Calculated properties

- tetragonal CoAg5 intermetallic (P4/mmm): MACE-MPA-0 (machine-learned potential) volume of the conventional unit cell 101.3 Å³, number of atoms in the cell 6
- tetragonal FrRb3Te2 (francium rubidium telluride) (P-4m2): MS0 volume of the conventional unit cell (6 atoms) 331.7 Å³
- Y8O10(O2)F2 (Cm): DFT-r2SCAN volume of the conventional unit cell (Z = 2) 580.8 Å³, volume per atom 13.20 Å³
- triclinic LiYMo6Se8 (lithium yttrium molybdenum selenide) (P1): DFT-r2SCAN volume of the conventional unit cell (Z = 1) 333.4 Å³
- rhombohedral CoCrF6 (cobalt chromium fluoride) (R-3): DFT-PBEsol volume of the conventional unit cell (hexagonal axes) 276.7 Å³, number of atoms in the cell 24
- monoclinic Al2 As1 Ga1 N4 (Pm): DFT (LDA) volume of the conventional unit cell 89.63 Å³, number of atoms in the cell 8
- Ca5Ge2P6 (Pbam): DFT-r2SCAN volume of the conventional unit cell (Z = 2) 581.6 Å³
- RbCrTeS (Cm): DFT-PBEsol volume of the conventional unit cell (Z = 6) 609.4 Å³
- triclinic B1 Ga1 In2 P4 (P1): DFT-r2SCAN volume of the conventional unit cell (Z = 2) 325.1 Å³, volume per atom 20.32 Å³
- orthorhombic CoZn2In intermetallic (Pmmn): r2SCAN+rVV10 volume of the conventional unit cell (8 atoms) 121.9 Å³
- BaAg2As2 (I4/mmm): DFT-r2SCAN volume of the conventional unit cell 235.3 Å³, number of formula units Z 2, volume per atom 23.53 Å³
- C15 TaV2: DFT-PBE volume of the conventional unit cell (Z = 8) 363.0 Å³